Calculated properties

half-Heusler CoNbSb (F-43m) / MACE-MPA-0 (machine-learned potential) / unit cell volume (Z = 4) 210.4 Å³
B4 Mo3 W3 (Amm2) / DFT-r2SCAN / unit cell volume 228.6 Å³ / number of formula units Z 2
Lu1 N3 W1 (R3c) / DFT-r2SCAN / unit cell volume (hexagonal axes) 364.2 Å³ / number of atoms in the cell 30 / volume per atom 12.14 Å³
Sr4As2Se (I-42d) / DFT-r2SCAN / unit cell volume 844.2 Å³ / number of atoms in the cell 28
As2 B5 P1 Sb2 (I-4m2) / DFT-r2SCAN / unit cell volume (20 atoms) 298.9 Å³
zinc blende BAs / PET-OMAD-S (machine-learned potential) / unit cell volume 109.1 Å³ / number of formula units Z 4
Ba1 H1 Lu1 O2 (P3_1) / DFT-r2SCAN / unit cell volume 470.4 Å³ / number of atoms in the cell 30
CTi2O6 (C2) / MACE-MPA-0+D3(BJ) (machine-learned potential) / unit cell volume 240.3 Å³ / number of formula units Z 2
Cd1 Cu2 S3 Se1 Si1 (Cm) / BLYP+U / unit cell volume 350.4 Å³ / number of atoms in the cell 16
VMoN2 (P-3m1) / DFT (LDA) / unit cell volume 35.92 Å³ / number of atoms in the cell 4
CuAlTeS (Pmc21) / DFT-r2SCAN / unit cell volume 179.5 Å³ / number of formula units Z 2
C4H8F2O6Pb2S2 (C2/c) / r2SCAN+rVV10 / unit cell volume (Z = 4) 1048 Å³
zinc-blende CdTe (F-43m) / DFT-PBEsol / unit cell volume 274.9 Å³ / number of formula units Z 4
F6 Mg1 Ni1 (R-3) / DFT-r2SCAN / unit cell volume (hexagonal axes, Z = 3) 263.3 Å³
Ir1 La1 Pb3 (I4mm) / DFT-PBEsol / unit cell volume 281.2 Å³ / number of formula units Z 2
ordered ZrSe0.5S1.5 (R-3m) / r2SCAN+rVV10 / unit cell volume (hexagonal axes, 36 atoms) 864.7 Å³ / volume per atom 24.02 Å³
Bi2 Se4 Sn1 (Fmmm) / DFT-PBEsol / unit cell volume 792.0 Å³ / number of formula units Z 4 / volume per atom 28.29 Å³
L12 Cu3Zn / DFT-r2SCAN / unit cell volume 47.60 Å³ / number of formula units Z 1
Cs1 Li1 Ni12 O18 Sb2 (C2/m) / r2SCAN+U / unit cell volume 792.2 Å³ / number of formula units Z 2
Fe2 Ge1 Si2 Sm3 (Cmcm) / DFT-PBE / unit cell volume 633.9 Å³ / number of atoms in the cell 32
Al3 As8 Ga5 (P3m1) / DFT-r2SCAN / unit cell volume 364.9 Å³ / number of formula units Z 1
CuW2O6 (Pmma) / DFT-r2SCAN / unit cell volume 967.0 Å³ / number of atoms in the cell 72 / volume per atom 13.43 Å³
As1 Sb1 (R3m) / MS2 / unit cell volume (hexagonal axes, Z = 3) 150.4 Å³
Hf1 Mo1 P2 (Imm2) / DFT-PBEsol / unit cell volume (Z = 2) 126.1 Å³
Ir4SeS3F4 (R3m) / PET-MAD-S 1.6+D3(BJ) (machine-learned potential) / unit cell volume (hexagonal axes) 592.3 Å³ / number of atoms in the cell 36
Br6 Hg1 Li2 Pb1 (R3) / r2SCAN+rVV10 / unit cell volume (hexagonal axes) 822.9 Å³ / number of atoms in the cell 30 / volume per atom 27.43 Å³
Ba2 Mo1 O6 Ti1 (P4/mmm) / SevenNet-l3i5 (machine-learned potential) / unit cell volume (10 atoms) 137.7 Å³ / volume per atom 13.77 Å³
anhydrite (CaSO4) (Cmcm) / DFT-r2SCAN / unit cell volume 303.6 Å³ / number of formula units Z 4
Ni5 Pd1 V2 (I4/mmm) / DFT-r2SCAN / unit cell volume 186.3 Å³ / number of formula units Z 2
Ag3 Cu2 (P4/nmm) / EAM (force field) / unit cell volume (10 atoms) 152.9 Å³
As1 Pt8 Sr2 (Amm2) / DFT-r2SCAN / unit cell volume 418.9 Å³ / number of atoms in the cell 22
ordered Ta0.75Nb0.25C (Pm-3m) / DFT-PBE / unit cell volume 89.94 Å³ / number of atoms in the cell 8